{"formula": "triclinic AgZn3InS5", "sg": "P1", "case": "p-type conduction", "xc": "HSE06 with spin–orbit coupling", "Seebeck coefficient at 900 K and a carrier concentration of 1e+18 cm⁻³ [μV K⁻¹]": 716, "Seebeck coefficient at 900 K and a carrier concentration of 1e+19 cm⁻³ [μV K⁻¹]": 518, "Seebeck coefficient at 900 K and a carrier concentration of 1e+20 cm⁻³ [μV K⁻¹]": 323, "Seebeck coefficient at 900 K and a carrier concentration of 1e+21 cm⁻³ [μV K⁻¹]": 142}
{"formula": "tetragonal Hf4MnFe3", "sg": "P4/mmm", "xc": "optPBE-vdW", "N(E) within ~0.2 eV of EF [states/eV per atom]": 0.542, "spin polarization P close to the Fermi level [%]": -24.63, "maximum local spin moment [μB]": 0.306}
{"formula": "orthorhombic Mg2CdS2Te", "sg": "Cmc2_1", "case": "(001) plane strained biaxially by +4.5%, remaining dimensions unchanged", "xc": "HSE", "mean nearest-neighbour distance [Å]": 2.599, "min. Te–1NN distance [Å]": 2.863, "longest Te bond length in the first coordination shell [Å]": 2.910}
{"formula": "Pm-3m KMgF3(110) on Pm-3m SrTiO3(110), fit 2", "xc": "r²SCAN+rVV10", "work of separation (WoS) [J/m²]": 2.25, "minimum distance across the interface d_min [Å]": 2.01, "interfacial dipole energy [eV]": 0.0537}